Ag4SiO4 [P42/n] by r2SCAN meta-GGA -> hole eff. mass (ab plane) 1.2 m0, effective hole mass along the crystallographic c axis 1.7 m0
La2BiRhO6 [P21/c] by r²SCAN shifted to the HSE06 gap -> n (λ = 589 nm, E nearly ⊥ ab) 2.57, real part of the refractive index at 589 nm with the electric field 7° off the a axis 2.65, index of refraction along b at a wavelength of 589 nm 2.69
Fe1 Ge1 W1 [F-43m] by r2SCAN meta-GGA -> bulk modulus B0 235 GPa
NbMo2Si6 [C222], -1% biaxial strain in the (001) plane by DFT-LDA -> electronic density of states near the Fermi level (within about 0.2 eV) 0.293 states/eV per atom